| crystal | space group | method | remark | result |
|---|---|---|---|---|
| cubic potassium hexabromotellurate | - | r2SCAN+rVV10 | - | unit-cell volume 1197 Å³; number of atoms in the cell 36 |
| HgGaI | P3m1, No. 156 | r2SCAN+rVV10 | - | unit-cell volume 93.54 Å³; number of formula units Z 1 |
| Co3Ni5 | P2/m, No. 10 | r²SCAN | - | unit-cell volume 84.64 Å³; number of atoms in the cell 8 |
| C16H16O7 | Fdd2, No. 43 | r2SCAN+rVV10 | - | unit-cell volume (Z = 8) 2683 Å³ |
| CoTeMoO6 | P21212 | rVV10 | not the ground state | unit-cell volume 239.5 Å³; number of formula units Z 2; volume per atom 13.31 Å³ |
| C10H18N8NiO2 | P-1, No. 2 | r2SCAN+rVV10 | - | unit-cell volume (39 atoms) 323.7 Å³ |
| SrLa2Se4 | Fd-3m, No. 227 | r²SCAN | - | unit-cell volume (Z = 8) 2026 Å³ |
| Ge13C | Imm2 | r²SCAN | - | unit-cell volume (Z = 2) 590.2 Å³ |
| Co2Ni3Pt4 | C2/m, No. 12 | r²SCAN | - | unit-cell volume (18 atoms) 235.1 Å³ |
| Al2BP2As | I-4m2 | r2SCAN+D4+SOC | - | unit-cell volume (12 atoms) 215.3 Å³ |
| La6SnBi2Te3 | C2/m, No. 12 | r2SCAN+rVV10 | - | unit-cell volume 841.4 Å³; number of formula units Z 2; volume per atom 35.06 Å³ |
| CrRh12Zn3 | P4/mmm, No. 123 | r²SCAN | - | unit-cell volume (Z = 1) 217.8 Å³ |
| Al5PAs3Sb | R3m | SevenNet-l3i5 (machine-learned potential) | - | unit-cell volume (hexagonal axes, 30 atoms) 726.2 Å³ |
| SrEu3Mg4Bi8 | Amm2 | HSE06 | - | unit-cell volume 1005 Å³; number of atoms in the cell 32 |
| calcium pyrotantalate | Fd-3m, No. 227 | PBEsol | - | unit-cell volume (88 atoms) 1128 Å³ |
| VMoPtNi | Pmmm, No. 47 | MACE-MPA-0 (machine-learned potential) | - | unit-cell volume 54.84 Å³; number of formula units Z 1; volume per atom 13.71 Å³ |
| C6H6N4O2 | P-1, No. 2 | r2SCAN+D3(BJ)-ATM | - | unit-cell volume 326.4 Å³; number of formula units Z 2 |
| Ba3Mn4Pd2As6 | I4/mmm, No. 139 | r²SCAN | - | unit-cell volume (30 atoms) 696.3 Å³; volume per atom 23.21 Å³ |
| Y4TiN4 | I4/m, No. 87 | r²SCAN | - | unit-cell volume 273.8 Å³; number of formula units Z 2 |
| AuGaSTe | Cc, No. 9 | AM05 | - | unit-cell volume (16 atoms) 408.5 Å³; volume per atom 25.53 Å³ |
| C2H6N10S2 | P-1 | r2SCAN+D3(BJ) | - | unit-cell volume (20 atoms) 208.6 Å³; volume per atom 10.43 Å³ |
| Ta2Sn | I4/mmm, No. 139 | PBEsol | - | unit-cell volume (6 atoms) 111.9 Å³ |
| Zn2Nb2Te5 | P1, No. 1 | r2SCAN+rVV10 | - | unit-cell volume 1989 Å³; number of formula units Z 8; volume per atom 27.62 Å³ |
| PbHfO2S | P4/mmm, No. 123 | PBEsol | - | unit-cell volume 85.82 Å³; number of atoms in the cell 5 |
| SnGeO2S2 | Cmmm, No. 65 | PBE | - | unit-cell volume 191.3 Å³; number of formula units Z 2 |
| Al2MoO6 | P21/c, No. 14 | r²SCAN | - | unit-cell volume (36 atoms) 364.0 Å³; volume per atom 10.11 Å³ |
| AgAlTe2 | I-42d | MACE-MPA-0 (machine-learned potential) | - | unit-cell volume 506.9 Å³; number of formula units Z 4 |
| ordered Al0.2Sc0.4In0.4N | Imm2, No. 44 | PBEsol | - | unit-cell volume 224.4 Å³; number of atoms in the cell 20 |
| CdGe2O2N2 | R-3m, No. 166 | HSE06+D3 | - | unit-cell volume (hexagonal axes) 245.9 Å³; number of atoms in the cell 21; volume per atom 11.71 Å³ |
| NaCuZnSnSe4 | I-4, No. 82 | SOGGA | - | unit-cell volume 400.5 Å³; number of atoms in the cell 16 |
| ScSnGeSbSe3S2 | P3m1, No. 156 | rVV10 | - | unit-cell volume (Z = 1) 225.6 Å³ |
| Y2Ir2Cu | Immm, No. 71 | r²SCAN | - | unit-cell volume (Z = 2) 195.0 Å³ |